compound & space group & case & theory & remark & result \\
\hline
Hf3SnO8 & P1 & - & PBE0 & - & net spin moment 0.00 μB/atom \\
ordered LaCoSn0.5Si0.5 & P4mm & - & r2SCAN & - & DOS(EF) 0.55 per eV per atom \\
copper(I) hexafluoroantimonate (CuSbF6) & Fm-3m & - & r2SCAN+SOC & The undoped crystal's own electrons and holes change the coefficient by 10 μV/K or more up to 10²¹ per cm³ at 300 K, up to 10²¹ at 600 K and up to 10²¹ at 900 K, and the second set's often at heavier doping and lower temperature too. Those values, of which some even have their sign reversed, hang on the overlap, and on giving electrons and holes the same relaxation time. r2SCAN can close a real gap. HSE06 gives these bands a gap of 0.42 eV & undoped Seebeck coefficient at 300 K in the density-of-states scattering model -95 uV/K; undoped Seebeck coefficient at 600 K in the density-of-states scattering model -77 uV/K; undoped Seebeck coefficient at 900 K in the density-of-states scattering model -69 uV/K \\
Li6BiP & R-3m & - & r2SCAN & - & energy spacing of the two uppermost valence bands 0.00 eV \\
film of tungsten mononitride on gallium nitride (0001) & - & - & r2SCAN with HSE06 band edges & this method failed its lab check & n-type SBH 0.18 eV; p-type SBH 2.98 eV \\
rhombohedral bismuth triiodide & - & point defect Eu_{Bi} & r2SCAN+rVV10 with HSE06 band edges & further charges may be stable & full width at half maximum of the emission band at 300 K for electron capture at charge 0 0.30 eV \\
Cu3AuO2 & R-3m & temperature: 600, bands: hse06, carriers: holes, doping: 19 & perturbation theory (r2SCAN+U) & - & ion-clamped dielectric constant passed to AMSET 7.5 \\
Ca4CdS5 & R3m & - & HSE06 & - & κL along the highest-κL direction (BTE, HSE06, 300 K) 7.83 W/m-K \\
Cs2PbGe2Te4 & C2/m & - & r2SCAN & - & cell volume per atom 38.0 Å³/atom \\
CaBiSe2Br & C2/m & - & r2SCAN & - & G-modulus 14 GPa; Young's modulus (Y) 37 GPa \\
AuRu(PO4)2 & P-1 & - & r2SCAN & - & effective mass of holes at 4° to the ab-plane normal 0.87 m_0; effective mass of holes at 9° to the bc-plane normal 9.9 m_0; hole effective mass mh* at 10° from [010] 13 m_0 \\
Ta3Rh & P4/mmm & - & r2SCAN & - & cell volume per atom 16.9 Å³/atom \\
CuAm2(SO4)2(TeO3)2 & P-1 & - & r2SCAN & - & density of states effective mass for electrons 14 m_0; conduction-band effective DOS at 300 K 1.3e+21 cm^-3; energy separation to the next conduction band of the same spin 0.00 eV; separation between the spin-up and spin-down conduction band minima 2.40 eV; effective mass of holes 40 m_0; hole density-of-states effective mass 10 m_0 \\
TmCoIn5 & P4/mmm & - & r2SCAN & - & partial DOS of Tm 5d states at EF per eV and Tm atom 0.38; partial DOS of Co 3d states at EF per eV and Co atom 0.74; partial DOS of In 5s states at EF per eV and In atom 0.037; partial DOS of In 5p states at EF per eV and In atom 0.19 \\
BaNiRhZn & R3m & - & r2SCAN & - & E_form -0.27 eV/atom \\
SrCu3S3 & R-3 & - & r2SCAN & metallic, and in good metals electrons carry most of the heat & bulk-to-shear modulus ratio 2.41; longitudinal elastic wave velocity (vl) 4.76 km/s; transverse speed of sound 2.46 km/s; mean sound velocity vm 2.75 km/s; Debye temperature 306 K; minimum phonon thermal conductivity 0.75 W/m-K \\